Computed values

HSE12 gives CdHgTl2Cl2 in P-4m2 a cell volume of 187.7 Å³, a number of atoms in the cell of 6 and a volume per atom of 31.28 Å³.

DFT-PBEsol predicts that alpha-GeTe in #160 has a cell volume (hexagonal axes, Z = 3) of 156.9 Å³.

DFT (r2SCAN) predicts that hexagonal Fe7Ir in #187 has a cell volume (Z = 1) of 100.6 Å³.

PET-MAD-S 1.6 (machine-learned potential) predicts that Fr2Ga2Bi2O in C2/m has a cell volume of 475.4 Å³, a number of formula units Z of 2 and a volume per atom of 33.96 Å³.